DFT results

Formula; Symmetry; System; Functional; Remark; Result
Hf₂InP (hafnium indium phosphide); P6₃/mmc; ε_biax = +1.5% in the (0001) plane, all other strains zero; r2SCAN; -; "average nearest-neighbor distance 2.676 Å; d_min(In–first shell) 3.111 Å; longest In–neighbour distance in the first coordination sphere 3.111 Å"
Ba₂CuHfSe₅ (barium copper hafnium selenide); Cmc2₁; -; r2SCAN+rVV10; -; formation energy from the elements -1.60 eV per atom
GePdS₂Se; C2/m; Ni-for-Pd substitution (NiPd), at the chemical potential limit most favorable to the defect; r2SCAN+rVV10 with HSE06 band edges; -; formation energy (EF = Eg/2) 0.34 eV
orthorhombic perovskite CoF₃Na(100) slab; -; d_slab = 8.4 Å; r2SCAN+rVV10; not the ground state; maximum atom-resolved spin moment 2.704 Bohr magnetons
Cm2SCl4; C2/c; -; HSE06; -; "calculated smallest valence-to-conduction band separation at the same k-point 4.71 eV; bandgap calculated with spin–orbit coupling (SOC) 4.40 eV"
Nd₂O₄SeSi; Pbcm; T = 600 K; r2SCAN; -; "lattice component of thermal conductivity (κl) 1.5 W/(m K); isotopically pure lattice thermal conductivity 1.5 W/(m K); phonon thermal conductivity κph in grains of size 100 nm 1.3 W/(m K); phonon thermal diffusivity 0.59 mm²/s; ρc_v 2.46 MJ/(m³ K); anharmonic phonon linewidth as a percentage of phonon frequency (weighted by heat capacity) 3.4"
TeSe2; R-3m; Te vacancy, in the growth that favours it most; r2SCAN+rVV10 with HSE06 band edges; further charges may be stable; "defect formation energy ΔHD,q (q = +2, EF = EV) 0.82 eV; defect formation energy ΔHD,q (q = 0, EF = EV) 1.22 eV; defect formation energy ΔHD,q (q = -1, EF = EV) 1.82 eV; defect formation energy ΔHD,q (q = -2, EF = EV) 2.02 eV; defect formation energy ΔHD,q (q = -4, EF = EV) 2.68 eV"
FInO₃Ra₂; P4/nmm; -; r2SCAN; -; CBM effective mass 0.32 m0
PRuSe; P2₁/c; Br-for-Se substitution (BrSe); r2SCAN with HSE06 band edges; -; PL band width W(300 K) for hole capture by the 0 state 0.24 eV
La₃Cu₂Zn₄ intermetallic; C2/m; sheared by +3.6% between the [100] and [010] axes; r2SCAN+D3(BJ)-ATM; -; calculated VBM–CBM gap 0.00 eV
Ca₂Ir₁₂P₇ (calcium iridium phosphide); P3̄; -; r2SCAN; -; DOS at the Fermi level 0.51 per eV per atom
V₅Fe₆Zn intermetallic; Immm; -; r2SCAN; -; "mean Bader basin volume V_Bader of V 10.7 Å³; mean Bader basin volume V_Bader of Fe 14.3 Å³; mean Bader basin volume V_Bader of Zn 13.2 Å³"